[r2SCAN] In₅Pt₂Zr₄ (space group P2/m): unscreened free-carrier plasma energy ħω_p = 3.03 eV, minimum unscreened plasma energy over polarizations = 2.26 eV, lowest plasmon frequency = 13.51 eV, solar absorptance of an opaque sample = 43 %, visible transmittance T_vis at a film thickness of 10 nm = 20 %, hyperbolic bandwidth = 0.00 eV
[r2SCAN] CeOs2 (space group Fd-3m): unscreened free-carrier plasma energy ħω_p = 2.32 eV, lowest plasmon frequency = 14.97 eV, LSPR quality factor −ε′/ε″ (λ = 633 nm) = 0.16, solar absorptance of an opaque sample = 33 %, visible transmittance T_vis at a film thickness of 10 nm = 15 %, average interband dielectric loss factor ε″ over the 800–2500 nm band = 83
[r2SCAN] Ag₄Sc (space group I4/mmm): unscreened free-carrier plasma energy ħω_p = 4.79 eV, minimum unscreened plasma energy over polarizations = 4.62 eV, lowest plasmon frequency = 9.25 eV, LSPR quality factor −ε′/ε″ (λ = 633 nm) = 0.26, solar absorptance of an opaque sample = 40 %, visible transmittance T_vis at a film thickness of 10 nm = 29 %
[r2SCAN] CuNiY₂ (space group P2₁/m): unscreened free-carrier plasma energy ħω_p = 3.83 eV, minimum unscreened plasma energy over polarizations = 2.96 eV, lowest plasmon frequency = 6.41 eV, LSPR quality factor −ε′/ε″ (λ = 633 nm) = 0.25, solar absorptance of an opaque sample = 39 %, visible transmittance T_vis at a film thickness of 10 nm = 29 %
[r2SCAN] In₃Rh₂Nb₃ (space group P6̄2m): unscreened free-carrier plasma energy ħω_p = 3.09 eV, minimum unscreened plasma energy over polarizations = 2.73 eV, lowest plasmon frequency = 14.23 eV, LSPR quality factor −ε′/ε″ (λ = 633 nm) = 0.07, solar absorptance of an opaque sample = 40 %, visible transmittance T_vis at a film thickness of 10 nm = 21 %
[r2SCAN] Mg8Ga3Sn2 (space group Cmmm): unscreened free-carrier plasma energy ħω_p = 3.08 eV, minimum unscreened plasma energy over polarizations = 2.52 eV, lowest plasmon frequency = 12.36 eV, solar absorptance of an opaque sample = 39 %, visible transmittance T_vis at a film thickness of 10 nm = 13 %, hyperbolic bandwidth = 0.00 eV
[r2SCAN] GaCuNi₂ (space group Fm3̄m): unscreened free-carrier plasma energy ħω_p = 6.28 eV, lowest plasmon frequency = 14.95 eV, LSPR quality factor −ε′/ε″ (λ = 633 nm) = 0.38, solar absorptance of an opaque sample = 37 %, visible transmittance T_vis at a film thickness of 10 nm = 34 %, average interband dielectric loss factor ε″ over the 800–2500 nm band = 21
[r2SCAN] Pd₃Mg (space group P6₃/mmc): unscreened free-carrier plasma energy ħω_p = 4.72 eV, minimum unscreened plasma energy over polarizations = 4.09 eV, lowest plasmon frequency = 7.22 eV, LSPR quality factor −ε′/ε″ (λ = 633 nm) = 0.26, solar absorptance of an opaque sample = 35 %, visible transmittance T_vis at a film thickness of 10 nm = 25 %
[r2SCAN] ZnRhY (space group Cmcm): unscreened free-carrier plasma energy ħω_p = 4.19 eV, minimum unscreened plasma energy over polarizations = 3.32 eV, lowest plasmon frequency = 13.11 eV, solar absorptance of an opaque sample = 42 %, visible transmittance T_vis at a film thickness of 10 nm = 30 %, hyperbolic bandwidth = 0.00 eV
[r2SCAN] PtPdCo (space group Cmcm): unscreened free-carrier plasma energy ħω_p = 5.44 eV, minimum unscreened plasma energy over polarizations = 4.67 eV, LSPR quality factor −ε′/ε″ (λ = 633 nm) = 0.52, solar absorptance of an opaque sample = 30 %, visible transmittance T_vis at a film thickness of 10 nm = 16 %, hyperbolic bandwidth = 0.00 eV
[r2SCAN] Ni2IrZn8 (space group Cmmm): unscreened free-carrier plasma energy ħω_p = 5.59 eV, minimum unscreened plasma energy over polarizations = 5.27 eV, lowest plasmon frequency = 14.33 eV, LSPR quality factor −ε′/ε″ (λ = 633 nm) = 0.68, solar absorptance of an opaque sample = 33 %, visible transmittance T_vis at a film thickness of 10 nm = 34 %
[r2SCAN] CrAl7 (space group Fm-3m): unscreened free-carrier plasma energy ħω_p = 6.70 eV, lowest plasmon frequency = 16.36 eV, LSPR quality factor −ε′/ε″ (λ = 633 nm) = 0.55, solar absorptance of an opaque sample = 24 %, visible transmittance T_vis at a film thickness of 10 nm = 10 %, average interband dielectric loss factor ε″ over the 800–2500 nm band = 68
[r2SCAN] PdLa₃C (space group C2/m): unscreened free-carrier plasma energy ħω_p = 1.96 eV, minimum unscreened plasma energy over polarizations = 1.79 eV, lowest plasmon frequency = 11.17 eV, solar absorptance of an opaque sample = 48 %, visible transmittance T_vis at a film thickness of 10 nm = 29 %, hyperbolic bandwidth = 0.00 eV
[r2SCAN] Al₃RuNb₁₂ (space group Pmmm): unscreened free-carrier plasma energy ħω_p = 2.94 eV, minimum unscreened plasma energy over polarizations = 2.67 eV, lowest plasmon frequency = 19.63 eV, LSPR quality factor −ε′/ε″ (λ = 633 nm) = 0.25, solar absorptance of an opaque sample = 33 %, visible transmittance T_vis at a film thickness of 10 nm = 15 %
[r2SCAN] Ca2Ag5Zn (space group Cmcm): unscreened free-carrier plasma energy ħω_p = 4.41 eV, minimum unscreened plasma energy over polarizations = 3.38 eV, lowest plasmon frequency = 8.12 eV, LSPR quality factor −ε′/ε″ (λ = 633 nm) = 1.7, solar absorptance of an opaque sample = 22 %, visible transmittance T_vis at a film thickness of 10 nm = 38 %
[r2SCAN] Zn₄Ru (space group I4/m): unscreened free-carrier plasma energy ħω_p = 3.49 eV, minimum unscreened plasma energy over polarizations = 3.44 eV, lowest plasmon frequency = 15.32 eV, solar absorptance of an opaque sample = 45 %, visible transmittance T_vis at a film thickness of 10 nm = 20 %, hyperbolic bandwidth = 0.00 eV